BaSrSi4 (P2/m) was studied in PBEsol, where its cell volume equals 142.8 Å³ and its number of atoms in the cell equals 6.

Within r2SCAN, half-Heusler LiGaSn (F-43m) is found to have a cell volume of 261.0 Å³ and a number of atoms in the cell of 12.